Computed values

Task: estimate the HSE06 result for a pair made of a H interstitial defect and F on the O site in HfO2 (hafnium oxide) (space group Pca21, #29).
Answer: net spin moment (charge +2) 0 μB, net spin moment (charge 0) 0 μB and net spin moment (charge -2) 0 μB

Task: estimate the HSE06 result for a pair made of Y on the Al site and C on the Al site in α-Al2O3 (remark: C_Al–Y_Al(-4) has rearranged away from the named sites; the host may rearrange around C_Al–Y_Al(-4)).
Answer: net spin moment (charge -4) 1 μB